DFT results

| crystal | space group | system | theory | result |
|---|---|---|---|---|
| ZrIn2I4Cl2 | C2/m, no. 12 | - | r2SCAN+rVV10 | electrons per atom (filled shells, Cl 3p) 5.4; band centre from the valence band top (filled shells, Cl 3p) -2.79 eV |
| SnHfGe2O8 | Imm2, no. 44 | - | DFT (PBEsol) | lowest optical phonon at the zone centre (negative if imaginary) 52.55 cm⁻¹; mean electronic relative permittivity 4.743; long-wavelength refractive index (mean over directions) 2.178 |
| Cm2SnS5 | Pbam, no. 55 | - | DFT (r2SCAN) | calculated band gap 0.36 eV |
| iron indium oxide FeIn2O4 | I41/amd, no. 141 | - | r2SCAN+U shifted to the HSE06 gap | calculated onset above band gap 1.69 eV; onset of direct absorption at 10 per μm 4.07 eV; direct absorption at 589 nm 0.019 per μm; efficiency of an ideal solar cell 0.5 μm thick by direct absorption 2.7 % |
| ordered Pd2Al1.5Ga1.5 | Pm, no. 6 | Pm atomic arrangement with 50% mixed pairs | DFT (PBEsol) | volume 15.9 Å³/atom |
| CuAlGeTe4 | I-4 | light: sun, lifetime: 1, gap: G0W0, bands: semilocal | G0W0@r2SCAN, with r2SCAN's spin-orbit correction | calculated band gap in the cell 0.63 eV |
| Ti4CdSb | P-6m2 | - | MS2 | density of states within about 0.2 eV of the Fermi level 1.015 states/eV per atom |
| calcium selenite | Pnma, no. 62 | - | DFT (r2SCAN) | rms displacement along one axis at 298 K (Ca) 0.093 Å; rms displacement along one axis at 298 K (Se) 0.086 Å; rms displacement along one axis at 298 K (O) 0.105 Å |